CoLaN$_{3}$ (P-1) by r²SCAN → energy separation between the two lowest conduction bands 0.44 eV
thulium titanate (Tm$_{2}$Ti$_{2}$O$_{7}$) (Fd-3m) by r²SCAN → energy separation between the two lowest conduction bands 0.06 eV, valence-band hole effective mass 1.2 m_0, m$_{h}$* (DOS) 5.2 m_0, VB effective density of states at 300 K 3e+20 cm⁻³
ZnHoAsO (P4/nmm) by r²SCAN → energy separation between the two lowest conduction bands 0.00 eV, valence-band hole effective mass 0.39 m_0, m$_{h}$* (DOS) 2.8 m_0, VB effective density of states at 300 K 1.2e+20 cm⁻³